## Mn3ZnC [Pm-3m]
DFT-r2SCAN results
remark: without LO-TO splitting
highest zone-center phonon frequency: 661 cm-1

## orthorhombic Cs$_2$Cd$_3$SiAs$_4$ [C222, orthorhombic]
r2SCAN+rVV10 results
electron density of states mass: 0.22 m_e
effective density of conduction states at 300 K: 2.5e+18 per cm³
distance to the next conduction band: 1.06 eV
hole mass: 0.48 m_e
hole density of states mass: 1.4 m_e
effective density of valence states at 300 K: 4.3e+19 per cm³

## MnSeS [R3m]
r2SCAN+rVV10 results
field gradient Vzz (S): -2.11 ×10²¹ V/m²
field gradient's asymmetry (S): 0.07
quadrupole coupling size (S): 3.54 MHz
highest NQR line (S): 1.77 MHz

## CeEuAgSi3 [Fmmm]
DFT-r2SCAN results
resistivity times mean free path along worst axis: 52.1 ×10⁻¹⁶ Ω m²
spin polarisation of current: -26 %

## rhombohedral Na$_3$HgF$_6$ [R3, rhombohedral], at 16 GPa
DFT-HSE06 results
volume: 11 Å³/atom

## trigonal ordered Nb$_2$W$_{0.5}$Mo$_{0.5}$ [P$\bar{3}$m1, trigonal]
MACE-MPA-0 (machine-learned potential) results
lowest optical phonon at the zone centre (negative if imaginary): 133.8 cm⁻¹

## monoclinic SrSI [C2/m, monoclinic]
r2SCAN+rVV10 results
exfoliation energy: 10.3 meV/Å²
exfoliation energy: 35 meV/atom
layer ionisation energy: 6.62 eV
layer electron affinity: 3.63 eV

## SrSb$_2$O$_6$ (11$\bar{2}$0) (P$\bar{3}$1m) with a BaI$_2$ (001) (Pnma) overlayer, lattice match 4
r2SCAN+rVV10 results
work of separation: 0.666 J/m²
shortest distance across: 2.66 Å
interface dipole: -0.301 eV